With LDA, we obtain for cubic TiC a unit-cell volume of 77.40 Å³ and a number of atoms in the cell of 8.
Calculations on Cs2ZrI6 in Fm-3m with PBEsol yield a unit-cell volume (Z = 4) of 1537 Å³.
Calculations on La₃PSe₂ in Immm with r2SCAN yield a unit-cell volume (12 atoms) of 338.8 Å³.
With bond-order (force field), we obtain for ZnTe in F-43m a unit-cell volume (8 atoms) of 219.1 Å³ and a volume per atom of 27.39 Å³.
With r2SCAN, we obtain for stannite CuZn₂InS₄ in I-42m a unit-cell volume (16 atoms) of 325.9 Å³ and a volume per atom of 20.37 Å³.
Calculations on CsRbPb₂I₆ in Fm-3m with r2SCAN+rVV10 yield a unit-cell volume of 1969 Å³ and a number of formula units Z of 4.
Calculations on HgInPb₃Bi in P-6 with LDA yield a unit-cell volume of 164.3 Å³ and a number of atoms in the cell of 6.
Calculations on BiCrBr6 in C2 with r2SCAN+rVV10 yield a unit-cell volume of 497.8 Å³ and a number of atoms in the cell of 16.
With GFN1-xTB (tight binding), we obtain for 4H-Ge in P6₃/mmc a unit-cell volume of 195.0 Å³ and a number of atoms in the cell of 8.
Calculations on vacancy-ordered double perovskite Rb₂SnBr₆ with r2SCAN yield a unit-cell volume (Z = 4) of 1246 Å³.
Calculations on GaAlNP in P3m1 with PBEsol yield a unit-cell volume of 121.5 Å³ and a number of atoms in the cell of 8.
Calculations on LiMgBr₃ in R-3 with r2SCAN+rVV10 yield a unit-cell volume (hexagonal axes, Z = 6) of 718.8 Å³.
Calculations on Cs₂SrSn₄ in Cmcm with r2SCAN yield a unit-cell volume (Z = 4) of 1377 Å³.
With PET-MAD-S 1.6 (machine-learned potential), we obtain for In₅GaSb₆ in P-4m2 a unit-cell volume of 407.4 Å³ and a number of formula units Z of 1.
With vdW-DF-C09, we obtain for FeCoPtNi in Pmm2 a unit-cell volume (4 atoms) of 47.93 Å³ and a volume per atom of 11.98 Å³.
With AM05, we obtain for ordered InP₀.₅As₀.₅ in P-4m2 a unit-cell volume (4 atoms) of 107.6 Å³.
With r2SCAN+rVV10, we obtain for Ti₂Au₅As₂ in Pmc2₁ a unit-cell volume of 630.0 Å³ and a number of formula units Z of 4.
Calculations on SF₂ in C2 with r2SCAN+D4 yield a unit-cell volume of 109.4 Å³, a number of atoms in the cell of 6 and a volume per atom of 18.23 Å³.
With r2SCAN0, we obtain for Cs₂Sn₂O₃ in R-3m a unit-cell volume (hexagonal axes, Z = 3) of 540.5 Å³.
Calculations on KBa₂LaS₄ in P2/m with r2SCAN+rVV10 yield a unit-cell volume of 241.2 Å³ and a number of formula units Z of 1.
Calculations on NaSrSnNbO6 in F-43m with BEEF-vdW yield a unit-cell volume of 532.6 Å³ and a number of formula units Z of 4.
With r2SCAN, we obtain for K₂CS₃·2H₂O in P1 a unit-cell volume of 207.2 Å³ and a number of formula units Z of 1.
With PBE, we obtain for InGa₂AlS₆ in Cm a unit-cell volume of 443.5 Å³, a number of formula units Z of 2 and a volume per atom of 22.17 Å³.
With SevenNet-l3i5 (machine-learned potential), we obtain for SrZn₄Pd in P-6m2 a unit-cell volume (Z = 1) of 114.8 Å³.